Calculated properties

Calculations on Mg6AgIn5 in Cmmm with r²SCAN yield a field gradient Vzz (Ag) of 1.30 ×10²¹ V/m² and a field gradient's asymmetry (Ag) of 0.72.
Calculations on RhScP in No. 62 with r²SCAN yield a field gradient Vzz (Sc) of -1.74 ×10²¹ V/m², a field gradient's asymmetry (Sc) of 0.63, a quadrupole coupling size (Sc) of 9.25 MHz, a highest NQR line (Sc) of 1.90 MHz, a field gradient Vzz (Rh) of 4.59 ×10²¹ V/m² and a field gradient's asymmetry (Rh) of 0.54.
With r²SCAN, we obtain for Ga₃Ti₂Sc₄N₃ in No. 15 a field gradient Vzz (Ti) of 1.52 ×10²¹ V/m², a field gradient's asymmetry (Ti) of 0.40, a quadrupole coupling size (Ti) of 9.08 MHz and a highest NQR line (Ti) of 1.91 MHz.
With r2SCAN+rVV10, we obtain for RuOCl₂ in No. 71 a field gradient Vzz (Ru) of -9.00 ×10²¹ V/m², a field gradient's asymmetry (Ru) of 0.18, a quadrupole coupling size (Ru) of 100 MHz, a highest NQR line (Ru) of 29.8 MHz, a field gradient Vzz (O) of 3.01 ×10²¹ V/m² and a field gradient's asymmetry (O) of 0.04.